Simulation summary

Within vdW-DF, cubic Mg8Si3Ge in Pm-3m, cubic is found to have a volume of the unit cell of 268.0 Å³ and a number of formula units Z of 1.